ScGa2MoO6 in #15 | r2SCAN+U | RMS atomic displacement (Sc, a axis, 298 K): 0.080 Å | Sc rms displacement from equilibrium along b, ⟨u_b²⟩^(1/2), at 298 K: 0.064 Å | root-mean-square displacement of scandium along the c axis at 298 K: 0.062 Å | RMS atomic displacement (Ga, a axis, 298 K): 0.065 Å | Ga rms displacement from equilibrium along b, ⟨u_b²⟩^(1/2), at 298 K: 0.069 Å | root-mean-square displacement of gallium along the c axis at 298 K: 0.064 Å